Calculated properties

compound	symmetry	method	remark	result
Sn2GeMgSe4	Pm, No. 6	rVV10	-	unit cell volume (8 atoms) 213.4 Å³
Cd4SnTe5	R3m, No. 160	PBEsol+D3(BJ)	-	unit cell volume (hexagonal axes, 30 atoms) 1046 Å³; volume per atom 34.87 Å³
Sr2LaNbO6	C2/m, No. 12	r2SCAN+D3(BJ)	-	conventional cell volume (20 atoms) 300.8 Å³
ScPdSi	P-6m2, No. 187	vdW-DF3-opt1	-	unit cell volume (6 atoms) 97.87 Å³; volume per atom 16.31 Å³
LuGaB2O6	R-3, No. 148	PBEsol	-	volume of the unit cell (hexagonal axes, Z = 3) 296.2 Å³; volume per atom 9.875 Å³
Ti4V4C3N	I4mm, No. 107	HSE06	-	conventional cell volume 269.7 Å³; number of formula units Z 2
Ni4Au	R-3m, No. 166	HSE06	doubtful: the cell isn't fully relaxed	conventional cell volume (hexagonal axes, Z = 3) 194.5 Å³
LiPbF5	C2/c, No. 15	r2SCAN	-	cell volume (28 atoms) 426.7 Å³
SiGe9	I-4m2, No. 119	optPBE-vdW	-	volume of the conventional unit cell (20 atoms) 473.4 Å³; volume per atom 23.67 Å³
TbInZrS5	P2_1/c, No. 14	r2SCAN	-	conventional cell volume 712.6 Å³; number of atoms in the cell 32
LiZnSO4F	C2/c, No. 15	r2SCAN	-	unit cell volume 352.1 Å³; number of formula units Z 4
MgZn3S2Se2	Pm	PBEsol	-	unit-cell volume 173.0 Å³; number of formula units Z 1